First-principles data

Si₃(BO₃)₄ in I4̄3d, temperature: 300 by r²SCAN → largest eigenvalue of κ_lat (r2SCAN, phonon BTE, T = 300 K) 1.34 W m⁻¹ K⁻¹, r2SCAN-BTE orientationally averaged lattice thermal conductivity at room temperature in the isotopically pure limit 1.35 W m⁻¹ K⁻¹, fractional four-phonon contribution to the inverse lifetime of heat-carrying phonons at room temperature from Boltzmann transport theory at the r2SCAN level 39.9 %, cutoff MFP giving half of the total lattice thermal conductivity at room temperature by the BTE with the r2SCAN meta-GGA 4.2 nm, a-axis lattice thermal conductivity at room temperature (r2SCAN, phonon BTE) 1.34 W m⁻¹ K⁻¹, lattice thermal conductivity along the b axis at room temperature (BTE, r2SCAN) 1.34 W m⁻¹ K⁻¹
Be₁₀O₇N₂ in R3m, temperature: 300, grain: 20 by r²SCAN → largest eigenvalue of κ_lat (r2SCAN, phonon BTE, T = 300 K) 146.87 W m⁻¹ K⁻¹, r2SCAN-BTE orientationally averaged lattice thermal conductivity at room temperature in the isotopically pure limit 119.90 W m⁻¹ K⁻¹, fractional four-phonon contribution to the inverse lifetime of heat-carrying phonons at room temperature from Boltzmann transport theory at the r2SCAN level 4.3 %, cutoff MFP giving half of the total lattice thermal conductivity at room temperature by the BTE with the r2SCAN meta-GGA 52.8 nm, a-axis lattice thermal conductivity at room temperature (r2SCAN, phonon BTE) 146.87 W m⁻¹ K⁻¹, lattice thermal conductivity along the b axis at room temperature (BTE, r2SCAN) 146.87 W m⁻¹ K⁻¹